Simulation summary

MnInMoF6 [P-31c] was studied in r²SCAN+U shifted to the HSE06 gap, where its ordinary refractive index at 589 nm equals 1.70 and its n_c(589 nm) equals 1.67.
Within r²SCAN+rVV10, a cubic RuAl(111)/orthorhombic FeAl6(001) stack is found to have a work of separation of 5.55 J m-2, a minimum atom–atom distance between film and substrate of 2.34 angstrom and a Φ(film) − Φ(substrate) of 0.52 eV.
Within DFT-r2SCAN, NiRh3 [I4/mmm] is found to have a ρλ figure of merit along the worst transport axis of 6.85 ×10⁻¹⁶ Ω m² and a current spin polarisation P of -35 %.
Within DFT-r2SCAN, HfTaGa [Fmmm] is found to have a shortest Ga–Ga distance of 2.58 angstrom, a closest Ta–Ga contact distance of 2.75 angstrom and a closest Hf–Ga contact distance of 2.78 angstrom.
In the lab, Ca2GeO4 (Pnma) shows a density of 3.53 g/cm³ (γ, olivine type). Ca2GeO4 [Pnma] was studied in DFT-r2SCAN, where its energy above hull (E_hull) equals 0.0 meV/atom, its atomisation energy per atom equals 5.58 eV atom⁻¹ and its density equals 3.56 g/cc.
CaSi [Pnma] was studied in DFT-r2SCAN, where its Ca 3d PDOS at E_F (states/eV/Ca atom) equals 0.37 and its Si 3p PDOS at E_F (states/eV/Si atom) equals 0.17.
Within r²SCAN with HSE06 band edges, K_i in KErO2 [R-3m] (remark: further charges may be stable) is found to have a number of unpaired electrons in the +1 charge state of 0.00 and a number of unpaired electrons in the 0 charge state of 1.
Within DFT-r2SCAN, Sr2HIO6 [P1] is found to have a closest H–O contact distance of 0.98 angstrom, a closest I–O contact distance of 1.83 angstrom and a closest Sr–O contact distance of 2.50 angstrom.
Within r²SCAN with HSE06 band edges, Y_i in YBiO3 [R3c] is found to have an ε(+3/+2) − E_v of 2.69 eV, an E_c − ε(+3/+2) of 1.61 eV, an ε(+2/+1) − E_v of 2.80 eV and an E_c − ε(+2/+1) of 1.50 eV.
Within r²SCAN+U, Ca2Ni9O13 [C2/m] is found to have a logarithmic volume derivative of the magnetic moment of 0.39.
Within SG4, a ZrTi4Ir(010) slab [C2/m] (6.7 Å film) (remark: doubtful: it includes the strain energy of another functional's geometry) is found to have a surface energy σ of 2.07 J m-2.
Within DFT-HSE06, In3PaF8 [Pm-3m] is found to have a theoretical VBM–CBM gap of 2.92 eV.